Computed values

Compound & Space group & Method & Result \\
\hline
SiMoN2 & P4/mmm & revTPSS & unit cell volume (Z = 1) 39.43 Å³ \\
B4PAsSb2 & R3m & LDA & volume of the unit cell (hexagonal axes) 359.5 Å³; number of atoms in the cell 24; volume per atom 14.98 Å³ \\
Y4AuN3 & P63/mmc & r2SCAN & unit cell volume 271.8 Å³; number of atoms in the cell 16; volume per atom 16.99 Å³ \\
cadmium hafnium oxide Cd$_6$HfO$_8$ & Fm$\bar{3}$m & MACE-MPA-0 (machine-learned potential) & volume of the conventional unit cell (60 atoms) 864.5 Å³; volume per atom 14.41 Å³ \\
calcium iron chromium nitride Ca$_6$FeCrN$_6$ & Amm2 & r2SCAN & volume of the unit cell 428.1 Å³; number of formula units Z 2; volume per atom 15.29 Å³ \\
OsRuRh$_8$ intermetallic & P2/m & SevenNet-0 (machine-learned potential) & cell volume V (Z = 1) 143.0 Å³ \\
A15 V$_3$Si & Pm$\bar{3}$n & PET-MAD-S 1.6 (machine-learned potential) & unit cell volume 102.5 Å³; number of atoms in the cell 8; volume per atom 12.82 Å³ \\
ZrDy$_{14}$CaSe$_6$S$_{18}$ & C2 & r2SCAN & unit-cell volume (Z = 2) 2135 Å³ \\
K3Sb & P63/mmc & PET-OMAD-S (machine-learned potential) & unit cell volume 333.4 Å³; number of formula units Z 2 \\
NdTeSe2O & P4/nmm & PBEsol & conventional cell volume (Z = 2) 220.4 Å³; volume per atom 22.04 Å³ \\
titanium iron germanide Ti$_3$Fe$_8$Ge & R3m & r2SCAN & unit-cell volume (hexagonal axes, Z = 3) 474.1 Å³; volume per atom 13.17 Å³ \\
BaMg$_2$In$_2$ intermetallic & P4/mmm & r2SCAN & volume of the conventional unit cell 151.4 Å³; number of formula units Z 1 \\